First-principles data

compound, space group, system, theory, result
In7AlP8, F-43m, "Fe on In's site, site 4a at 0 0 0", r²SCAN+rVV10 with HSE06 band edges, unpaired electrons (charge 0) 5; unpaired electrons (charge -1) 4
chalcopyrite ZnSiAs2, I-42d, p-type conduction, PBEsol on HSE06 bands+SOC, conductivity mass at 300 K (a) 0.44 m_e; conductivity mass at 300 K (c) 0.30 m_e